Simulation summary

crystal, space group, case, theory, result
TiPt2, Cmmm, on the lattice of TiAl2, SCAN, density of states N(E) averaged over approximately EF ± 0.2 eV 0.571 states/eV per atom; degree of spin polarisation around EF 40.22 %; max. atomic spin moment ms 0.486 μ_B
LaRhSi2, Cmcm, -, r2SCAN meta-GGA, density 6.40 g/cm³; E_compound − E_competing phases 5 meV/atom; crystal binding energy relative to isolated atoms 5.67 eV per atom; D(EF) 0.48 per eV per atom